Computed values

crystal	space group	case	method	result
tetragonal LaRh2B2N	I4/mmm	-	MACE-MPA-0 (machine-learned potential)	volume 12.5 Å³ per atom
Ta3CrMo2	P4/mmm	on the lattice of Ta3WMo2	LDA	DOS near E_F (about ±0.2 eV) 0.793 states/eV per atom
NaK3ZrSe2S2	Cmm2	-	GGA-PBEsol	imaginary part of the refractive index at 193 nm 0.731
trigonal SrPtWO6	P312	-	r²SCAN	high-frequency edge of the phonon DOS 771 cm⁻¹; average phonon frequency ⟨ω⟩ 360 cm⁻¹; θ_D (from mean phonon frequency) 691 K; widest phononic band gap 150 cm⁻¹; zero-point energy 67.0 meV per atom; specific heat at constant volume at 298 K 0.301 kJ/(kg K)